Calculations on Tl3Bi2NpTe6 in C2/m with r²SCAN+rVV10 yield an avg. Bader charge (Tl) of 0.46 e, an avg. Bader charge (Bi) of 0.84 e, an avg. Bader charge (Np) of 1.65 e and an avg. Bader charge (Te) of -0.79 e. Calculations on Sc3Hf4ZrN8 in R-3m with DFT (r2SCAN) yield a Fermi-level density of states of 0.24 per eV per atom. With r²SCAN+U, we obtain for Rb4U3Si4O17 in C2/m an average atomic basin volume of rubidium from Bader analysis of 27.8 Å3, an average atomic basin volume of uranium from Bader analysis of 16.2 Å3, an average atomic basin volume of silicon from Bader analysis of 2.8 Å3 and an average atomic basin volume of oxygen from Bader analysis of 17.7 Å3. With DFT (r2SCAN), we obtain for Sc4Co3Cd3 in P4/mmm a magnetic moment of 0.0 μB/atom.